lanthanum cadmium aluminum sulfide (LaCdAlS<sub>4</sub>) (space group #82) was studied in HSEsol, where its magnetic moment equals 0.00 μB/formula unit.

LiAsTeO<sub>6</sub> (space group #102) was studied in r²SCAN, where its magnetic moment equals 0.00 μB per formula unit.

Within r2SCAN+U, VB2O4 (space group Pbcn) is found to have a net magnetic moment per formula unit of 0.00 μB.

Ba3MoS6 (space group P-1) was studied in r²SCAN, where its net magnetic moment equals 0.00 μB per formula unit.